Simulation summary

## InCrO4F (C2/m)
DFT-r2SCAN results
bandgap pressure coefficient α_P: 1.5 meV/GPa
computed dE_g/d ln V: -0.04 eV
computed dE_g^dir/d ln V: -0.53 eV
inverse volume compressibility: 28.0 GPa

## orthorhombic zinc nickel titanium oxide (ZnNiTiO4) (No. 74)
r²SCAN+U results
bandgap pressure coefficient α_P: -7.6 meV/GPa
computed dE_g/d ln V: 1.39 eV
computed dE_g^dir/d ln V: 1.47 eV
slope of ln(magnetic moment) vs. ln(volume): 0.03
inverse volume compressibility: 182 GPa

## cubic Ba2CoTeO6 (No. 225)
r²SCAN+U results
bandgap pressure coefficient α_P: 21.7 meV/GPa
computed dE_g/d ln V: -2.87 eV
computed dE_g^dir/d ln V: -3.00 eV
slope of ln(magnetic moment) vs. ln(volume): 0.04
inverse volume compressibility: 132 GPa

## monoclinic barium aluminosilicate (BaAl2Si2O8) (No. 15)
DFT-r2SCAN results
bandgap pressure coefficient α_P: 53.2 meV/GPa
computed dE_g/d ln V: -4.78 eV
computed dE_g^dir/d ln V: -4.73 eV
inverse volume compressibility: 90.0 GPa

## monoclinic Yb(CH3ON)2(HCO2)3 (No. 5)
DFT-r2SCAN results
bandgap pressure coefficient α_P: 80.6 meV/GPa
computed dE_g/d ln V: -3.09 eV
computed dE_g^dir/d ln V: -3.02 eV
inverse volume compressibility: 38.3 GPa

## triclinic C10H10N2O8S2Zn (No. 2)
r²SCAN+rVV10 results
bandgap pressure coefficient α_P: 62.4 meV/GPa
computed dE_g/d ln V: -1.19 eV
computed dE_g^dir/d ln V: -1.10 eV
inverse volume compressibility: 19.1 GPa

## tetragonal barium silver sulfide (BaAg2S2) (No. 141)
r²SCAN+rVV10 results
bandgap pressure coefficient α_P: -39.8 meV/GPa
computed dE_g/d ln V: 1.57 eV
computed dE_g^dir/d ln V: 1.32 eV
inverse volume compressibility: 39.4 GPa

## monoclinic In2GeTe6 (No. 15)
r²SCAN+rVV10 results
bandgap pressure coefficient α_P: -150 meV/GPa
computed dE_g/d ln V: 1.56 eV
inverse volume compressibility: 10.4 GPa

## Sr3Te2Se (P-3m1)
r²SCAN+rVV10 results
bandgap pressure coefficient α_P: -66.1 meV/GPa
computed dE_g/d ln V: 2.61 eV
computed dE_g^dir/d ln V: 1.92 eV
inverse volume compressibility: 39.5 GPa

## rhombohedral SrMn(SO4)2 (No. 148)
r²SCAN+U results
bandgap pressure coefficient α_P: 37.5 meV/GPa
computed dE_g/d ln V: -2.35 eV
computed dE_g^dir/d ln V: -2.54 eV
slope of ln(magnetic moment) vs. ln(volume): 0.00
inverse volume compressibility: 62.8 GPa

## CsKAuSb (P21/m)
r²SCAN+rVV10 results
bandgap pressure coefficient α_P: 67.1 meV/GPa
computed dE_g/d ln V: -1.27 eV
computed dE_g^dir/d ln V: -0.55 eV
inverse volume compressibility: 18.9 GPa

## monoclinic C8H18Si2 (No. 14)
r²SCAN+rVV10 results
bandgap pressure coefficient α_P: -135 meV/GPa
computed dE_g/d ln V: 1.14 eV
computed dE_g^dir/d ln V: 1.14 eV
inverse volume compressibility: 8.4 GPa

## CrTiV2O10 (P-4m2)
r²SCAN+rVV10 results
bandgap pressure coefficient α_P: -14.1 meV/GPa
computed dE_g/d ln V: 0.64 eV
computed dE_g^dir/d ln V: 0.64 eV
inverse volume compressibility: 45.5 GPa